rhombohedral K<sub>3</sub>Bi<sub>3</sub>SnTe<sub>8</sub> (space group R-3m)
functional: r²SCAN+rVV10
unsigned quadrupole coupling constant (QCC) of Bi: 34.7 MHz
maximum bismuth nuclear quadrupole resonance (NQR) frequency: 5.31 MHz
EFG V<sub>zz</sub> (Sn): 0.25 ×10²¹ V/m²
quadrupole asymmetry parameter for tin: 0.00

Bi3Zn2Ta3O14 (space group R-3m)
functional: r²SCAN
unsigned quadrupole coupling constant (QCC) of Ta: 1273 MHz
maximum tantalum nuclear quadrupole resonance (NQR) frequency: 256 MHz

trigonal SrLaPt<sub>2</sub>Ga<sub>2</sub> (space group P-3m1)
functional: r²SCAN
unsigned quadrupole coupling constant (QCC) of La: 42.2 MHz
maximum lanthanum nuclear quadrupole resonance (NQR) frequency: 9.05 MHz
EFG V<sub>zz</sub> (Ga): 14.7 ×10²¹ V/m²
quadrupole asymmetry parameter for gallium: 0.00
unsigned quadrupole coupling constant (QCC) of Ga: 60.9 MHz
maximum gallium nuclear quadrupole resonance (NQR) frequency: 30.5 MHz

tetragonal Nb<sub>4</sub>NiAs (space group P4/mcc)
functional: r²SCAN
unsigned quadrupole coupling constant (QCC) of Ni: 20.1 MHz
maximum nickel nuclear quadrupole resonance (NQR) frequency: 10.0 MHz
EFG V<sub>zz</sub> (As): 17.7 ×10²¹ V/m²
quadrupole asymmetry parameter for arsenic: 0.00
unsigned quadrupole coupling constant (QCC) of As: 133 MHz
maximum arsenic nuclear quadrupole resonance (NQR) frequency: 66.6 MHz

tetragonal TiTaO<sub>4</sub> (space group I4<sub>1</sub>md)
functional: r²SCAN+U
unsigned quadrupole coupling constant (QCC) of Ta: 816 MHz
maximum tantalum nuclear quadrupole resonance (NQR) frequency: 172 MHz

tetragonal Ca<sub>2</sub>Zn<sub>4</sub>GaGe<sub>3</sub> (space group P-4m2)
functional: r²SCAN
unsigned quadrupole coupling constant (QCC) of Ga: 37.6 MHz
maximum gallium nuclear quadrupole resonance (NQR) frequency: 18.8 MHz

orthorhombic CsAu<sub>2</sub>SbSe<sub>4</sub> (space group I222)
functional: r²SCAN+rVV10
unsigned quadrupole coupling constant (QCC) of Sb: 30.1 MHz
maximum antimony nuclear quadrupole resonance (NQR) frequency: 8.86 MHz
EFG V<sub>zz</sub> (Se): 39.6 ×10²¹ V/m²
quadrupole asymmetry parameter for selenium: 0.95

tetragonal MgPd<sub>2</sub>Al<sub>9</sub> (space group I4<sub>1</sub>/amd)
functional: r²SCAN
unsigned quadrupole coupling constant (QCC) of Pd: 15.3 MHz
maximum palladium nuclear quadrupole resonance (NQR) frequency: 4.06 MHz